## WS2 (space group P63/mmc), sheet, 1 layer
LDA (VWN) results
calculated smallest direct gap: 1.912 eV
measured: bulk WS2 (P63/mmc): smallest direct gap 1.98 eV (300 K, A exciton transition energy, exciton binding not added)